r2SCAN+rVV10 run on Sr3Os2Tc2O12 (space group R32) finished: net moment = 0.00 μB/formula unit
r2SCAN meta-GGA run on Fe₅Al₃ (space group Im-3m) finished: total spin moment = 12.04 μB/formula unit
DFT (PBE) run on GdCu5 (space group P6/mmm) finished: total magnetic moment = 0.00 μB per formula unit
r2SCAN+rVV10 run on SbSiSe (space group P-1) finished: net magnetic moment = 0.00 μB per formula unit
DFT (PBE) run on Cs₅GdSe₄ (space group P-4m2) finished: magnetic moment = 7.0 μB/formula unit
r2SCAN+U run on NaPuMoO₄(SO₄) (space group I-4) finished: magnetic moment = 5.00 μB per formula unit
DFT (PBE) run on MnFePtCo (space group P4mm) (remark: another spin order may be lower) finished: total spin moment = 8.59 μB per formula unit
r2SCAN+U run on MgNiF₆ (space group P312) finished: net magnetisation = 0.00 μB per formula unit
r2SCANh run on AuGaTe₂ (space group I-42m) finished: total magnetic moment = 0.00 μB per formula unit
r2SCAN meta-GGA run on V₂AlB₆ (space group P6/mmm) finished: net magnetic moment = 0.00 μB/formula unit
r2SCAN meta-GGA run on K₂TlAsS₃ (space group Cm) finished: net moment = 0.00 μB/formula unit
DFT-LDA run on cobalt monoaluminide (space group R-3m) finished: total spin moment = 0.48 μB per formula unit